Crystal, Symmetry, experiment, Functional, Result
monoclinic C₆H₄CuN₄O₂, "P2₁/c, monoclinic", -, r²SCAN+rVV10, modulus of rigidity 8.0 GPa; Young's modulus E 21.4 GPa; Poisson ratio 0.34; density 2.15 g/cm³; modulus of hydrostatic compression 21.5 GPa; universal anisotropy index (5G_V/GR + KV/KR − 6) 3.9
cubic SiO₂, "I4̄3m, cubic", "SiO2 (amorphous): shear modulus = 31.1 GPa; SiO2 (amorphous, fused silica): Young's modulus = 72 GPa (fibre)", DFT-r2SCAN, modulus of rigidity 24 GPa; Young's modulus E 51 GPa
ZnMnSnF6, P-31c, -, r²SCAN+U, modulus of rigidity 21.1 GPa; Young's modulus E 57.5 GPa; Poisson ratio 0.37; density 4.49 g/cm³; modulus of hydrostatic compression 67.4 GPa; universal anisotropy index (5G_V/GR + KV/KR − 6) 1.3
CaBiGa2O6, R3, -, DFT-r2SCAN, modulus of rigidity 68.6 GPa; Young's modulus E 178 GPa; Poisson ratio 0.30; density 6.96 g/cm³; modulus of hydrostatic compression 142 GPa; universal anisotropy index (5G_V/GR + KV/KR − 6) 0.46